{"formula": "AgInC4N4", "sg": "P-43m", "case": "at 6 GPa", "xc": "HSE06+BSE", "binding energy Eb of the lowest-energy direct exciton [eV]": 1.885, "EX (lowest bright state) [eV]": 3.892, "n at 589 nm including e–h interaction": 1.746}
{"formula": "Sb2TeI", "sg": "R-3m", "xc": "r2SCAN+rVV10", "Vzz at the Te nucleus [×10²¹ V/m²]": -4.47, "(Vxx − Vyy)/Vzz at the Te site": 0.00, "Vzz at the I nucleus [×10²¹ V/m²]": 17.5, "(Vxx − Vyy)/Vzz at the I site": 0.00, "abs(CQ) for I [MHz]": 292, "highest I NQR frequency [MHz]": 87.5}
{"formula": "MgAg5Sb", "sg": "P4/mmm", "xc": "r2SCAN meta-GGA", "Vzz at the Mg nucleus [×10²¹ V/m²]": -0.25, "(Vxx − Vyy)/Vzz at the Mg site": 0.00, "abs(CQ) for Mg [MHz]": 1.22, "highest Mg NQR frequency [MHz]": 0.366, "Vzz at the Sb nucleus [×10²¹ V/m²]": 7.69, "(Vxx − Vyy)/Vzz at the Sb site": 0.00}
{"formula": "veszelyite (Cu2Zn(PO4)(OH)3·2H2O)", "xc": "r2SCAN meta-GGA", "formation energy [eV per atom]": -1.31}
{"formula": "SrRhAlSi2", "sg": "I-4m2", "xc": "r2SCAN meta-GGA", "plasma energy ħω_p [eV]": 3.89, "rms Fermi velocity ⟨v_F²⟩^(1/2) [×10⁵ m/s]": 6.30, "electrical resistivity times electron MFP [×10⁻¹⁶ Ω m²]": 21.3, "minimum plasma frequency [eV]": 2.84, "ωp,max [eV]": 4.31, "resistivity × MFP along the best axis [×10⁻¹⁶ Ω m²]": 17.5}
{"formula": "Ba3CrO6", "sg": "Cmc21", "case": "electrons", "xc": "r2SCAN+SOC", "remark": "The undoped crystal's own electrons and holes change the coefficient by 10 μV/K or more up to 10¹⁹ per cm³ at 600 K and up to 10²⁰ at 900 K, and the second set's often at heavier doping and lower temperature too. Those values, of which some even have their sign reversed, hang on the gap, and on giving electrons and holes the same relaxation time. r2SCAN usually makes a gap too narrow. HSE06 gives these bands a gap of 1.86 eV; The electrons are so heavy that they may hop rather than move in bands, which the calculation assumes", "peak thermoelectric power factor per relaxation time at 300 K [×10¹⁰ W/(m K² s)]": 4.0, "peak thermoelectric power factor per relaxation time at 600 K [×10¹⁰ W/(m K² s)]": 3.0, "peak thermoelectric power factor per relaxation time at 900 K [×10¹⁰ W/(m K² s)]": 2.1}
{"formula": "Bi2STeCl2", "sg": "P3m1", "case": "+2% strain along [0001], no Poisson relaxation", "xc": "DSH", "computed Eg [eV]": 1.90}
{"formula": "Sr2CuO2Cl", "sg": "R-3m", "xc": "r2SCAN meta-GGA", "electron Fröhlich coupling constant": 2.51, "polaron binding energy for electrons [meV]": 93, "polaronic electron mass [m_e]": 1.1, "αh": 13.6, "effective longitudinal optical phonon frequency [meV]": 36}
{"formula": "TlAg2RhCl8", "sg": "P2/m", "xc": "r2SCAN+rVV10", "energy separation between the two highest valence bands [eV]": 0.52}
{"formula": "Ho3Rh9Sn3Si2", "sg": "P-62m", "xc": "r2SCAN meta-GGA", "reflectivity at 450 nm [%]": 48, "reflectivity at 550 nm [%]": 54, "reflectivity at 633 nm [%]": 54, "reflectivity at 650 nm [%]": 54}
{"formula": "CaClI", "sg": "C2/m", "xc": "HSE06+D3", "a [Å]": 14.35, "b [Å]": 4.336, "cell parameter along the c axis [Å]": 7.422, "mass per unit volume [g/cm3]": 3.124, "average nearest-neighbor distance ⟨dNN⟩ [Å]": 2.877, "lattice angle β of the conventional cell [degrees]": 111.2}
{"formula": "Na3LiTeO5", "sg": "P-1", "xc": "r2SCAN+rVV10", "mass per unit volume [g/cm3]": 4.10, "energy relative to competing phases [meV atom⁻¹]": -3, "atomisation energy per atom [eV per atom]": 3.98}